First-principles data

r2SCAN+D3(BJ) gives CuMoTi in P4/nmm, No. 129 a unit cell volume (6 atoms) of 85.27 Å³.
r2SCAN+rVV10 predicts that TiZrPbSnO₆ in R3m, No. 160 has a cell volume (hexagonal axes, Z = 3) of 401.6 Å³.
r²SCAN gives V₂Zn₃N₅ in Cmc2₁, No. 36 a volume of the conventional unit cell (Z = 4) of 458.8 Å³ and a volume per atom of 11.47 Å³.
rVV10 predicts that YLa₂F₃At₆ in Cm, No. 8 has a conventional cell volume (Z = 2) of 772.3 Å³ and a volume per atom of 32.18 Å³.